Computed values

crystal & symmetry & method & remark & result \\
\hline
OsSbSe & No. 14 & r2SCAN meta-GGA & - & cell volume V 241.9 Å³; number of atoms in the cell 12; volume per atom 20.16 Å³ \\
CsCl-type NiAl & - & DFT-LDA & - & cell volume V 22.50 Å³; number of formula units Z 1 \\
Sc$_2$AgGa & No. 123 & r2SCAN meta-GGA & - & cell volume V (Z = 1) 77.65 Å³ \\
SrAg$_4$ & No. 69 & r2SCAN meta-GGA & - & cell volume V (Z = 4) 465.5 Å³ \\
Sr$_2$AlNbN$_4$ & No. 99 & r2SCAN meta-GGA & - & cell volume V 117.6 Å³; number of atoms in the cell 8 \\
LiSrSb & No. 129 & DFT (PBEsol) & - & cell volume V (6 atoms) 162.1 Å³; volume per atom 27.02 Å³ \\
Au3Cu2Sn & R32 & r2SCAN meta-GGA & - & cell volume V (hexagonal axes) 328.0 Å³; number of atoms in the cell 18 \\
Sr$_2$NiTeO$_6$ & No. 87 & r2SCAN meta-GGA & not the ground state & cell volume V 247.4 Å³; number of formula units Z 2; volume per atom 12.37 Å³ \\
LiCdSiO$_3$(OH) & No. 4 & r2SCAN+D4 & - & cell volume V 177.4 Å³; number of formula units Z 2 \\
TlAg$_2$SrF$_8$ & No. 10 & r2SCAN meta-GGA & - & cell volume V (Z = 1) 173.4 Å³ \\
La$_2$ZnPtO$_6$ & No. 148 & HSE06 hybrid DFT & - & cell volume V (hexagonal axes, 30 atoms) 375.1 Å³ \\
BaTeCl & No. 64 & r2SCAN+rVV10 & - & cell volume V (24 atoms) 853.7 Å³ \\